At the DFT (LDA) level, Ba2PbS3 (P-3m1) (P-3m1 order with 17% unlike pairs) (remark: doubtful: it includes the strain energy of another functional's geometry) shows an E_rel (reference: P-3m1 ordering, 33% unlike pairs) of 0.146 meV per atom.